compound	space group	theory	result	experimental value
Sr4Au4Bi3Sb (strontium gold bismuth antimonide)	P-43m	r2SCAN meta-GGA	density 8.739 g/cm³; mean distance to the nearest neighbour 3.061 Å; lattice constant a 7.104 Å; mean distance from Bi to its 4 nearest neighbours 3.092 Å; mean distance from Sb to its 4 nearest neighbours 3.030 Å	-
2H-indium arsenide	-	r²SCAN+rVV10	density 5.60 g/cm³; energy above competing phases 7 meV/atom; cohesive energy 3.21 eV/atom	InAs (F-43m): cohesive energy = 3.13 eV per atom (atomisation enthalpy); InAs (phase not stated): density = 5.67 g/cm³ (single crystal, 4 K)